Computed values

M06-SX run on tetragonal Ag2MgSe4Zr (space group No. 82), biaxially strained by +3.6% in the (001) plane, cell otherwise fixed finished: theoretical Eg^dir = 3.340 eV, directional harmonic mean hole mass ⟨1/mh*⟩⁻¹ = 1.106 m_e
HSE06@PBE run on cubic SSr4Te3 (space group No. 221) finished: theoretical Eg^dir = 2.695 eV
DFT (PBEsol) run on monoclinic Ga2InN4Sc(010) slab (space group No. 12), thickness t = 6.3 Å finished: theoretical Eg^dir = 0.287 eV
HSE06+D3 run on trigonal F2O6P2Zr (space group No. 164) finished: theoretical Eg^dir = 6.094 eV
HSE06 hybrid DFT run on tetragonal AlCuInLiTe4 (space group No. 82), +1% [110] uniaxial strain finished: theoretical Eg^dir = 2.080 eV
DD-RSH-CAM+SOC run on monoclinic Al2AsIn2PSb2 (space group No. 5) finished: theoretical Eg^dir = 1.371 eV
HSE06+D3(BJ) run on CaCl2 (space group P-3m1) finished: theoretical Eg^dir = 6.894 eV [expt.: CaCl2 (Pnnm): band gap = 10.5 eV (single crystal, XPS and quantum yield)]
HSE06 hybrid DFT run on tetragonal BaGeLi2S4 (space group No. 121) finished: theoretical Eg^dir = 3.283 eV, directional harmonic mean hole mass ⟨1/mh*⟩⁻¹ = 0.931 m_e [expt.: band gap = 3.66 eV (tetragonal)]
AM05 run on tetragonal AgO4SbZn (space group No. 82) finished: theoretical Eg^dir = 0.492 eV
r²SCAN+SOC run on Cd4BeSTe4 (space group R3m) finished: theoretical Eg^dir = 0.658 eV
DFT (PBEsol) run on monoclinic AlAs5GaIn3 (space group No. 8), at p = 4 GPa finished: theoretical Eg^dir = 0.440 eV
N12-SX run on tetragonal AsCaCs (space group No. 129) finished: theoretical Eg^dir = 2.364 eV
HSE06+D3(BJ) run on triclinic C20H17N3O3 (space group No. 1), at p = 1.5 GPa (remark: doubtful: the cell isn't fully relaxed) finished: theoretical Eg^dir = 4.223 eV
HSE06+D3(BJ) run on LiNCO (space group R-3) finished: theoretical Eg^dir = 6.513 eV
GLLB-SC run on Ruddlesden-Popper Ba2O4Zr (space group No. 139), sheared by +3% between the [001] and [100] axes finished: theoretical Eg^dir = 6.064 eV
GW (G0W0@HSE06) run on orthorhombic AlAsInP (space group No. 25) finished: theoretical Eg^dir = 2.127 eV
r²SCANh run on monoclinic Ge3O8Ti (space group No. 12), keeping the SnGe3O8 lattice finished: theoretical Eg^dir = 3.226 eV
B3LYP run on YCuSnSe2S (space group Cc), +2.4% biaxial strain in the (100) plane finished: theoretical Eg^dir = 2.601 eV
HSE06 hybrid DFT run on rhombohedral Ba2SSe (space group No. 160), keeping the Sr2SSe lattice finished: theoretical Eg^dir = 2.996 eV
mBJ run on orthorhombic Ag2BaO3SeSi (space group No. 35) finished: theoretical Eg^dir = 1.805 eV
GW (G0W0@r²SCAN) run on triclinic C14H12O8S4 (space group No. 2) finished: theoretical Eg^dir = 2.925 eV
DSH run on monoclinic C8H10 (space group No. 14), at p = 2 GPa finished: theoretical Eg^dir = 6.625 eV
r²SCAN+D3(BJ)-ATM+SOC run on orthorhombic MgSeTe2Zn2 (space group No. 44), sheared by +6.75% between the [100] and [010] axes finished: theoretical Eg^dir = 1.968 eV
HSE06 hybrid DFT run on PbSrAsBr (space group R3m), on the lattice of PbSrPBr finished: theoretical Eg^dir = 1.902 eV, median optical excitation energy = 4.625 eV
r²SCAN+D3(BJ)-ATM run on trigonal Cs2LaLuS4 (space group No. 164) finished: theoretical Eg^dir = 2.948 eV
r²SCAN+D3(BJ) run on trigonal Al6SSe3Te2 (space group No. 156), biaxial ε∥ = -2%, (0001) plane finished: theoretical Eg^dir = 1.946 eV
SCAN run on half-Heusler PdSbSc (space group No. 216) finished: theoretical Eg^dir = 1.241 eV
PBE0-1/3 run on rhombohedral STeZn2 (space group No. 160) finished: theoretical Eg^dir = 2.468 eV
HSE06 hybrid DFT run on tetragonal BaGeLi2O4 (space group No. 121) finished: theoretical Eg^dir = 5.751 eV
HSE06 hybrid DFT run on orthorhombic AlGa2N2P (space group No. 44), biaxial ε∥ = +1%, (100) plane finished: theoretical Eg^dir = 1.023 eV, strain-induced change in total energy = 2.815 meV/atom, ⟨σ∥⟩ (tension positive) = 3.283 GPa
DFT-LDA run on HCl (space group Pnma) finished: theoretical Eg^dir = 5.509 eV
RS-DDH run on trigonal F6Li2Sn (space group No. 162) finished: theoretical Eg^dir = 10.46 eV